Task: estimate the r2SCAN+rVV10 result for the (001) surface of NbNiAs in Pnma (3.6 Å film).
Answer: WF 3.96 eV

Q: What does r²SCAN give for Fe3Co4Rh in P4/mmm?
A: The logarithmic volume derivative of the magnetic moment is 0.47 and the bulk modulus (K) is 200 GPa.

Task: estimate the RPA@r2SCAN result for MoPd2 in Immm.
Answer: enthalpy of formation -0.13 eV per atom

Q: What does r2SCAN+U give for CrSn2V3(PO4)6 in P1?
A: The cell volume per atom is 12.7 A^3/atom.

Q: What does r²SCAN give for a (100)-oriented surface of Na3OCl in Pm-3m (terminated by NaCl over Na2O, from the bulk band edges)?
A: The VBM depth below vacuum is 3.83 eV.

Q: What does r²SCAN give for MnAgAu4Al2 in R-3m?
A: The EFG V_zz (Al) is 0.06 ×10²¹ V/m², the asymmetry parameter η of the Al EFG tensor is 0.00, the magnitude of C_Q(Al) is 0.209 MHz and the highest Al NQR frequency is 0.063 MHz.

Q: What does HSE06 + spin-orbit coupling give for conduction electrons in MgHfNi2Bi2 in I-42d?
A: The 900 K Seebeck coefficient when doped to 1e+18 carriers per cubic centimeter is 17 μV/K, the 900 K Seebeck coefficient when doped to 1e+19 carriers per cubic centimeter is -39 μV/K, the 900 K Seebeck coefficient when doped to 1e+20 carriers per cubic centimeter is -277 μV/K and the 900 K Seebeck coefficient when doped to 1e+21 carriers per cubic centimeter is -156 μV/K.

Q: What does r²SCAN give for gamma-Y2Si2O7 in P21/c (temp. 600 K)?
A: The frequency at which the normalised accumulated lattice thermal conductivity reaches 50% is 70 cm-1 and the frequency at which the normalised accumulated lattice thermal conductivity reaches 90% is 317 cm-1.

Task: estimate the r²SCAN result for ScRh4Ge6 in I-42m.
Answer: EFG V_zz (Sc) 4.25 ×10²¹ V/m², asymmetry parameter η of the Sc EFG tensor 0.00, magnitude of C_Q(Sc) 22.6 MHz, highest Sc NQR frequency 4.84 MHz, EFG V_zz (Rh) -4.10 ×10²¹ V/m² and asymmetry parameter η of the Rh EFG tensor 0.63

Task: estimate the r²SCAN result for Ba2Zn3As2O2 in I4/mmm.
Answer: magnitude of C_Q(As) 13.5 MHz, highest As NQR frequency 6.77 MHz, EFG V_zz (O) 7.70 ×10²¹ V/m², asymmetry parameter η of the O EFG tensor 0.51, magnitude of C_Q(O) 4.77 MHz and highest O NQR frequency 1.37 MHz

Q: What does r²SCAN give for LaIr4In6 in I-42m?
A: The elastic modulus c11 is 166 GPa, the elastic modulus c12 is 100 GPa, the elastic modulus c13 is 90.0 GPa, the elastic modulus c33 is 199 GPa, the elastic modulus c44 is 35.9 GPa and the elastic modulus c66 is 32.5 GPa.

Task: estimate the HSE06 result for LaYRu2Pb2Si2 in P-1.
Answer: electronic density of states near the Fermi level (within about 0.4 eV) 0.296 states/eV per atom and ΔH_mix relative to LaRuPbSi (P21/m) and YRuPbSi (P21/m) 7.892 meV/atom

Q: What does r2SCAN+U give for CaMg14CrO16 in Pmmm?
A: The electron effective mass is 2.30 m_0.

Q: What does r2SCAN+rVV10 give for BaIrGa in P4/nmm?
A: The real part of the dielectric function at 633 nm is -0.27 and the imaginary part of the dielectric constant at a wavelength of 633 nm is 15.

Task: estimate the r2SCAN + spin-orbit coupling result for alpha-MnSe in Fm-3m.
Answer: magnetic anisotropy constant K -0.66 MJ/m³ and magnetocrystalline anisotropy (MCA) -0.16 meV per magnetic atom

Task: estimate the r²SCAN result for a (10-1)-oriented surface of Ca6SiBi2 in P21/c.
Answer: surface energy per unit area 0.54 J/m2